ScMn3Pt12 (space group P4/mmm) was studied in DFT-r2SCAN, where its scandium 3d occupation number per atom equals 1.9, its normalized first moment of the occupied Sc 3d projected density of states about EF equals -3.18 eV, its manganese 3d occupation number per atom equals 5.5, its normalized first moment of the occupied Mn 3d projected density of states about EF equals -2.86 eV, its platinum 5d occupation number per atom equals 9.0 and its normalized first moment of the occupied Pt 5d projected density of states about EF equals -3.45 eV.

Al vacancy in ScAlN2 (space group Pmc21) was studied in r²SCAN with HSE06 band edges, where its free-to-bound emission linewidth at 300 K (electron capture in charge state -2) equals 0.57 eV.

TbWFe11 (space group Imm2) was studied in DFT-r2SCAN (remark: 4f moments left out), where its max. atomic moment equals 2.93 μ_B, its saturation magnetic polarisation Js equals 1.74 T, its magnitude of the spin polarization at the Fermi level equals 4 % and its energy gain of the FM state over the most stable alternative spin configuration equals 63 meV per magnetic atom.

Cd_Mg in MgHgCd2S4 (space group I-42m) was studied in r²SCAN+rVV10 with HSE06 band edges, where its zero-phonon line energy E_ZPL for capture of an electron by the defect with charge +2 equals 1.78 eV and its classical activation energy for non-radiative electron capture by a centre of charge +2 equals 0.03 eV.

Ti3NbMo (space group C2/m) was studied in DFT-r2SCAN, where its titanium 3d occupation number per atom equals 2.9, its normalized first moment of the occupied Ti 3d projected density of states about EF equals -1.24 eV, its niobium 4d occupation number per atom equals 4.4, its normalized first moment of the occupied Nb 4d projected density of states about EF equals -1.74 eV, its molybdenum 4d occupation number per atom equals 5.5 and its normalized first moment of the occupied Mo 4d projected density of states about EF equals -1.86 eV.

Ba8GeN2 (space group C2/m) was studied in r²SCAN+rVV10, where its N_5d(EF) of Ba in states/(eV·Ba atom) equals 0.33, its N_4s(EF) of Ge in states/(eV·Ge atom) equals 0.012, its N_4p(EF) of Ge in states/(eV·Ge atom) equals 0.33 and its N_2p(EF) of N in states/(eV·N atom) equals 0.070.

Electrons in YSc3(BO3)4 (space group P-1) was studied in HSE06 with spin–orbit coupling, where its (PF/τ)_max (300 K, abs(S) ≥ 100 μV/K) equals 11 ×10¹⁰ W/(m K² s).

double perovskite Ba2YReO6 was studied in DFT-r2SCAN, where its compression modulus equals 154 GPa.

Within r²SCAN+rVV10, Ba2SrYSe4 (space group P2/m) is found to have a real part ε1 of the complex permittivity for 633 nm light of 2.9 and an Im(ε) at 633 nm of 0.34.

Ba2LaCrO6 (space group C2/m) was studied in r²SCAN+U, where its formation energy relative to the convex hull equals 146 meV atom⁻¹ and its mass density equals 6.21 g/cm3.

Within HISS, HfTiAgCu (space group P4mm) is found to have a near-Fermi-level density of states (DOS, window half-width ≈ 0.2 eV) of 0.419 states/eV per atom and a mean carrier speed at the Fermi energy of 4.787 10⁵ m/s.

CrNbO4 (space group I41md) was studied in r²SCAN+U, where its Cr-projected mean phonon frequency equals 304 cm⁻¹, its Nb-projected mean phonon frequency equals 230 cm⁻¹ and its O-projected mean phonon frequency equals 456 cm⁻¹.

Within DFT-r2SCAN, Mg3Hg2Se5 (space group R3m) is found to have a mass density of 5.234 g/cm3, an average distance from each atom to its closest neighbor of 2.602 Å, a lattice constant a of 4.277 Å, a unit-cell edge length c of 52.21 Å and a mean Mg-site bond distance (CN = 4) of 2.588 Å.

Ti4V2O9 (space group Cc) was studied in r²SCAN+U, where its Ti–O nearest-neighbor distance equals 1.89 Å and its V–O nearest-neighbor distance equals 2.08 Å.

Bi_As in CdAs2 (space group I4122) (1 out of 16) was studied in DFT (LDA) (remark: doubtful: it includes the strain energy of another functional's geometry), where its energy of substitution equals 0.4 eV.

BaCaCu2AsP (space group C2/m) was studied in optB86b-vdW, where its near-Fermi-level density of states (DOS, window half-width ≈ 0.4 eV) equals 0.181 states/eV per atom.

Hf4InGaC2 (space group R-3m) was studied in r²SCAN+SOC, where its near-Fermi-level density of states (DOS, window half-width ≈ 0.2 eV) equals 0.242 states/eV per atom.

Within DFT-r2SCAN, Ca4Y3S8 (space group C2/m) is found to have a shear modulus of 45.2 GPa, a Young's modulus of 111 GPa, a Poisson's ratio (μ) of 0.23, a mass density of 3.24 g/cm3, an inverse volume compressibility of 67.6 GPa and an elastic anisotropy index Aᵁ of 0.50.

Within DFT-r2SCAN, MnSi2 (space group P4/mmm) is found to have a heat of formation of -0.2 eV per atom.

HfAl7 (space group Fm-3m) was studied in DFT-r2SCAN, where its reflectance at 450 nm equals 68 %, its reflectance at 550 nm equals 73 %, its reflectance at 633 nm equals 81 % and its reflectance at 650 nm equals 81 %.

Within DFT-r2SCAN, Cs4MgZn5Te8 (space group C2) is found to have an average volume per atom of 36 Å³ per atom.

InGa2AlSb2As2 (space group Cm) (uniaxial strain ε = -3% along [001]) was studied in PBE0+SOC (remark: without LO-TO splitting), where its top zone-centre optical mode equals 354 cm⁻¹.

Within DFT-r2SCAN, RbTl(BH4)2 (space group R-3m) is found to have a B–H nearest-neighbor distance of 1.23 Å, a Tl–H nearest-neighbor distance of 2.88 Å and a Rb–H nearest-neighbor distance of 2.89 Å.

Within DFT-r2SCAN, NiPd2Pt2 (space group R-3m) is found to have a Fermi-level density of states g(EF) in the presence of SOC of 0.93 per eV per atom.